formula, symmetry, functional, remark, result
CdMg7O8, P3m1, BEEF-vdW, -, unit cell volume 205.3 Å³; number of formula units Z 1; volume per atom 12.83 Å³
La2Au4Ag3, Fmmm, PBEsol, -, unit cell volume 744.7 Å³; number of atoms in the cell 36
GeSiO4, Pmn21, rigid-ion Morse (force field), -, unit cell volume 106.4 Å³; number of formula units Z 2
K2MgZnSTe2, Cm, r2SCAN, -, unit cell volume (Z = 2) 431.6 Å³
ScInMo2O8, P-3m1, r2SCAN+U, -, unit cell volume 213.7 Å³; number of formula units Z 1
CsScSTe, R3m, PBEsol, -, unit cell volume (hexagonal axes) 351.2 Å³; number of formula units Z 3
strontium chloride (SrCl2), Pnnm, PET-OMAD-S+D3(BJ) (machine-learned potential), -, unit cell volume 189.0 Å³; number of formula units Z 2
Ti2Pt2NiCuAl2, P-4m2, r2SCAN, -, unit cell volume 112.8 Å³; number of formula units Z 1
LiH, R3m, PBE, -, unit cell volume (hexagonal axes) 292.8 Å³; number of formula units Z 15
ordered In0.5Ga0.5N, P3m1, PET-OMat-S (machine-learned potential), -, unit cell volume (4 atoms) 55.63 Å³
Cd2SnSiP4, I-4, HSE06, -, unit cell volume (16 atoms) 372.9 Å³
Ta2VSi6, C222, PET-OMat-S (machine-learned potential), -, unit cell volume 254.1 Å³; number of atoms in the cell 18; volume per atom 14.12 Å³
GdH2Cl, R-3m, r2SCAN+rVV10, -, "unit cell volume (hexagonal axes, 24 atoms) 355.9 Å³"
Sc3Sb2S, P-3m1, r2SCAN+rVV10, -, unit cell volume (Z = 1) 134.5 Å³; volume per atom 22.42 Å³
Mn3Al4, Immm, revTPSS, -, unit cell volume 182.7 Å³; number of atoms in the cell 14
AgCd, Pm-3m, r2SCAN, -, unit cell volume 37.39 Å³; number of formula units Z 1; volume per atom 18.70 Å³
Pb4ZnCdSn2Te8, I4/mmm, vdW-DF-cx, -, unit cell volume 1018 Å³; number of atoms in the cell 32
K2NaBP2, C2/m, r2SCAN+rVV10, -, unit cell volume 637.4 Å³; number of atoms in the cell 24
Cd3CoO4, Pm-3m, PBEsol, not the ground state, unit cell volume (Z = 1) 97.93 Å³; volume per atom 12.24 Å³
CaBi2Se4, Pm, r2SCAN, -, unit cell volume (Z = 2) 412.4 Å³
SnInAsSe, P3m1, PET-OMAD-S+D3(BJ) (machine-learned potential), -, unit cell volume 106.1 Å³; number of formula units Z 1; volume per atom 26.52 Å³
SnSi4, R3m, GFN1-xTB (tight binding), -, unit cell volume (hexagonal axes) 710.9 Å³; number of formula units Z 6; volume per atom 23.70 Å³
NbRuAl2, I-4m2, PBEsol, -, unit cell volume 119.6 Å³; number of atoms in the cell 8
hexagonal WO3, P6/mmm, PET-MAD-S 1.6 (machine-learned potential), -, unit cell volume 178.9 Å³; number of formula units Z 3
GaInAsSb, R3m, PET-MAD-S 1.6 (machine-learned potential), -, unit cell volume (hexagonal axes) 343.7 Å³; number of atoms in the cell 12
CoAl5, P-3m1, EAM (force field), -, unit cell volume 94.02 Å³; number of formula units Z 1
Y2ZrN3, C2/m, r2SCAN, -, unit cell volume 163.3 Å³; number of formula units Z 2
TaSTe, F-43m, PET-OMat-S (machine-learned potential), -, unit cell volume 1193 Å³; number of formula units Z 16
Ta5W, P4/mmm, LDA, -, unit cell volume 101.6 Å³; number of atoms in the cell 6; volume per atom 16.93 Å³
indium sulfide (In2S3), R-3c, HSE06, -, "unit cell volume (hexagonal axes, Z = 6) 663.8 Å³; volume per atom 22.13 Å³"
Ca2ZnBiSb, Cmc21, r2SCAN+rVV10, -, unit cell volume 565.8 Å³; number of formula units Z 4
Co4HfNbSi4, Cmmm, MACE-MPA-0 (machine-learned potential), -, unit cell volume (20 atoms) 260.1 Å³